Simulation summary

## PdCuAu [Cmcm]
r2SCAN results
4d-projected local density of states at the Fermi level per eV per palladium atom: 0.27
3d-projected local density of states at the Fermi level per eV per copper atom: 0.12
5d-projected local density of states at the Fermi level per eV per gold atom: 0.087

## Ba2AgZn4Al3 [P-4m2]
r2SCAN results
5d-projected local density of states at the Fermi level per eV per barium atom: 0.65
4d-projected local density of states at the Fermi level per eV per silver atom: 0.042
3d-projected local density of states at the Fermi level per eV per zinc atom: 0.010
3p-projected local density of states at the Fermi level per eV per aluminum atom: 0.60

## LaRhSi2 [Pnma]
r2SCAN results
5d-projected local density of states at the Fermi level per eV per lanthanum atom: 0.54
4f-projected local density of states at the Fermi level per eV per lanthanum atom: 0.079
4d-projected local density of states at the Fermi level per eV per rhodium atom: 0.51
3p-projected local density of states at the Fermi level per eV per silicon atom: 0.25

## tetragonal SrCaBiF2 [I4mm, tetragonal]
r2SCAN results
4d-projected local density of states at the Fermi level per eV per strontium atom: 0.067
3d-projected local density of states at the Fermi level per eV per calcium atom: 0.061
6s-projected local density of states at the Fermi level per eV per bismuth atom: 0.014
6p-projected local density of states at the Fermi level per eV per bismuth atom: 0.48
2p-projected local density of states at the Fermi level per eV per fluorine atom: 0.002

## orthorhombic Cu2PtSn [Pmmn, orthorhombic]
r2SCAN results
3d-projected local density of states at the Fermi level per eV per copper atom: 0.12
5d-projected local density of states at the Fermi level per eV per platinum atom: 0.30
5s-projected local density of states at the Fermi level per eV per tin atom: 0.12
5p-projected local density of states at the Fermi level per eV per tin atom: 0.44

## orthorhombic Rh6CuAl5 [Cmmm, orthorhombic]
r2SCAN results
4d-projected local density of states at the Fermi level per eV per rhodium atom: 0.33
3d-projected local density of states at the Fermi level per eV per copper atom: 0.24
3p-projected local density of states at the Fermi level per eV per aluminum atom: 0.092

## rhombohedral ScTaP2 [R3m, rhombohedral]
r2SCAN results
3d-projected local density of states at the Fermi level per eV per scandium atom: 0.067
5d-projected local density of states at the Fermi level per eV per tantalum atom: 0.044
3p-projected local density of states at the Fermi level per eV per phosphorus atom: 0.004

## monoclinic Sr2AuZn2 [C2/m, monoclinic]
r2SCAN results
4d-projected local density of states at the Fermi level per eV per strontium atom: 0.68
5d-projected local density of states at the Fermi level per eV per gold atom: 0.044
3d-projected local density of states at the Fermi level per eV per zinc atom: 0.005

## trigonal AuSnNb2S4 [P-3m1, trigonal]
r2SCAN results
5d-projected local density of states at the Fermi level per eV per gold atom: 0.011
5s-projected local density of states at the Fermi level per eV per tin atom: 0.089
5p-projected local density of states at the Fermi level per eV per tin atom: 0.27
4d-projected local density of states at the Fermi level per eV per niobium atom: 0.52
3p-projected local density of states at the Fermi level per eV per sulfur atom: 0.068

## tetragonal MgHfAgIn [P4mm, tetragonal]
r2SCAN results
5d-projected local density of states at the Fermi level per eV per hafnium atom: 1.13
4d-projected local density of states at the Fermi level per eV per silver atom: 0.074
5s-projected local density of states at the Fermi level per eV per indium atom: 0.10
5p-projected local density of states at the Fermi level per eV per indium atom: 0.28

## cubic Laves phase EuIr2
r2SCAN results
5d-projected local density of states at the Fermi level per eV per europium atom: 0.19
4f-projected local density of states at the Fermi level per eV per europium atom: 1.94
5d-projected local density of states at the Fermi level per eV per iridium atom: 1.01

## tetragonal UAsS [P4/nmm, tetragonal]
r2SCAN results
6d-projected local density of states at the Fermi level per eV per uranium atom: 0.12
5f-projected local density of states at the Fermi level per eV per uranium atom: 1.20
4s-projected local density of states at the Fermi level per eV per arsenic atom: 0.026
4p-projected local density of states at the Fermi level per eV per arsenic atom: 0.19
3p-projected local density of states at the Fermi level per eV per sulfur atom: 0.041

## CaLaCo4Si2 [P-6m2]
r2SCAN results
3d-projected local density of states at the Fermi level per eV per calcium atom: 0.25
5d-projected local density of states at the Fermi level per eV per lanthanum atom: 1.20
4f-projected local density of states at the Fermi level per eV per lanthanum atom: 0.073
3d-projected local density of states at the Fermi level per eV per cobalt atom: 0.56
3p-projected local density of states at the Fermi level per eV per silicon atom: 0.20

## cubic NbMnFeGa [F-43m, cubic]
r2SCAN results
4d-projected local density of states at the Fermi level per eV per niobium atom: 0.33
3d-projected local density of states at the Fermi level per eV per manganese atom: 0.18
3d-projected local density of states at the Fermi level per eV per iron atom: 0.51
4s-projected local density of states at the Fermi level per eV per gallium atom: 0.009
4p-projected local density of states at the Fermi level per eV per gallium atom: 0.11

## tetragonal ZrFe4Ga8 [I4/mmm, tetragonal]
r2SCAN results
4d-projected local density of states at the Fermi level per eV per zirconium atom: 0.70
3d-projected local density of states at the Fermi level per eV per iron atom: 0.75
4s-projected local density of states at the Fermi level per eV per gallium atom: 0.040
4p-projected local density of states at the Fermi level per eV per gallium atom: 0.17

## orthorhombic Sr2Rh2Zn [Immm, orthorhombic]
r2SCAN results
4d-projected local density of states at the Fermi level per eV per strontium atom: 0.26
4d-projected local density of states at the Fermi level per eV per rhodium atom: 0.46
3d-projected local density of states at the Fermi level per eV per zinc atom: 0.015